Computed values

Within r2SCAN+U, Ca2MnVO7 (Cm) is found to have a mean local plus induced spin moment per Mn atom of 2 μ_B.

Ca₃Pd₄Sn₂ (C2/m) was studied in r²SCAN, where its intraband plasma frequency equals 4.09 eV, its root-mean-square Fermi velocity equals 6.13 ×10⁵ m/s, its ρλ equals 19.5 ×10⁻¹⁶ Ω m², its plasma frequency along the direction where it is lowest equals 2.09 eV, its maximum Drude plasma frequency equals 5.72 eV and its ρ0λ along the best axis equals 11.2 ×10⁻¹⁶ Ω m².